Simulation summary

compound	symmetry	case	method	cleaving energy [J/m²]
ordered SnS0.5Se1.5	Pm, monoclinic	freestanding sheet, 2 monolayers	PBE+D3(BJ)	0.36
Se2 Sn1 Zn1	R3m, rhombohedral	freestanding sheet, 3 monolayers	MACE-MPA-0+D3(BJ) (machine-learned potential)	0.41
Sb2 Se1 Te2	R3m, rhombohedral	freestanding sheet, number of layers: 1	PBE+D3(BJ)	0.48
orthorhombic antimony selenide	-	freestanding sheet, 2 monolayers	LDA	0.37
Se1 Te1 Ti1	P3m1, trigonal	freestanding sheet, 2 monolayers	PBE+D3(BJ)	0.60
W2SSe3	Pmc21	sheet, 1 layer	PBE+D3(BJ)	0.57
VOCl (vanadium(III) oxychloride)	Pmmn, orthorhombic	freestanding sheet, number of layers: 1	rev-vdW-DF2	0.22
Cd1 Se1 Si1 Te2	R3m, rhombohedral	freestanding sheet, 2 monolayers	rev-vdW-DF2	0.34